According to r2SCAN+rVV10, amorphous La43Ga37Nb20 oxide (remark: a learned potential made the glass) has a volumetric mass density of 5.57 g cm⁻³.
At the r2SCAN+rVV10 level, amorphous Si55Mg24La21 oxide (remark: a learned potential made the glass) shows a mass per unit volume of 3.587 g cm⁻³, a Young modulus of 81.058 GPa, a mean coordination of the cations of 4.833, an average bond length of 1.993 Å and an energy of formation from the elements of -3.174 eV atom⁻¹.